1. Rh4Sn3Pb5 (#215): SevenNet-l3i5 (machine-learned potential) conventional cell volume 288.7 Å³, number of atoms in the cell 12
2. RbTl2GeS3 (#12): r2SCAN+rVV10 conventional cell volume (Z = 4) 803.9 Å³, volume per atom 28.71 Å³
3. Ag2Ga (P-62m): DFT-PBEsol conventional cell volume 146.3 Å³, number of formula units Z 3, volume per atom 16.25 Å³
4. PbSO3 (#11): DFT (r2SCAN) conventional cell volume 147.3 Å³, number of atoms in the cell 10
5. Ti3CrMo2N6 (P-6): PET-OMat-S (machine-learned potential) conventional cell volume (Z = 1) 123.7 Å³, volume per atom 10.31 Å³
6. HfCu3 (#59): DFT-PBEsol conventional cell volume 109.4 Å³, number of atoms in the cell 8, volume per atom 13.68 Å³
7. BaPt2SnSb (P4/nmm): DFT (r2SCAN) conventional cell volume (10 atoms) 241.5 Å³
8. Y4Al4O11 (#6): DFT (r2SCAN) conventional cell volume 202.3 Å³, number of atoms in the cell 19, volume per atom 10.65 Å³
9. PbO2 (#11): r2SCAN+rVV10 conventional cell volume 303.8 Å³, number of formula units Z 6, volume per atom 16.88 Å³
10. ZrGe2C3 (#44): PBE0-1/3 conventional cell volume (12 atoms) 159.2 Å³, volume per atom 13.27 Å³
11. GeH4 (#80): r2SCAN+rVV10 conventional cell volume 382.0 Å³, number of atoms in the cell 40
12. MgMoN2 (#187): r2SCANh conventional cell volume (Z = 4) 154.4 Å³, volume per atom 9.650 Å³
13. La2AuSi (#38): DFT-PBEsol conventional cell volume 207.7 Å³, number of formula units Z 2
14. Hf2Zr2Al3 (#191): BLYP conventional cell volume (7 atoms) 142.1 Å³
15. AgCu (#123): HISS+SOC conventional cell volume (2 atoms) 29.89 Å³, volume per atom 14.94 Å³
16. Fr2SnBi2 (#12): r2SCAN+rVV10 conventional cell volume 893.2 Å³, number of formula units Z 4
17. NiAl5 (#10): PET-OMat-S (machine-learned potential) conventional cell volume (Z = 1) 89.43 Å³
18. BaCaCdAsBi (#36): DFT (r2SCAN) conventional cell volume 636.3 Å³, number of atoms in the cell 20, volume per atom 31.81 Å³
19. double perovskite Sr2MgMoO6 (#87): hybrid DFT (HSE06) conventional cell volume (20 atoms) 244.6 Å³
20. InGaAs2 (#156): DFT-PBEsol conventional cell volume 304.8 Å³, number of formula units Z 3
21. SrAuSi3 (I4mm): DFT (r2SCAN) conventional cell volume (Z = 2) 194.1 Å³
22. MgZnO2 (#26): hybrid DFT (HSE06) conventional cell volume 94.96 Å³, number of atoms in the cell 8
23. Y2SnS4 (C2/m): r2SCAN+rVV10 conventional cell volume (14 atoms) 365.8 Å³, volume per atom 26.13 Å³
24. Ni5MnO6 (#164): r2SCAN+U conventional cell volume (12 atoms) 113.0 Å³, volume per atom 9.420 Å³